Formula; Symmetry; Theory; abs(CQ) for Al [MHz]; Highest Al NQR frequency [MHz]
Al2Pt3Ni; No. 65; r2SCAN meta-GGA; 1.94; 0.582